Computed values

formula, space group, method, result
HfVB2, P4/mmm, PBEsol, unit cell volume 46.55 Å³; number of atoms in the cell 4; volume per atom 11.64 Å³
Zn3Cd4S6Se, R3m, r2SCAN0, unit cell volume (hexagonal axes) 971.4 Å³; number of formula units Z 3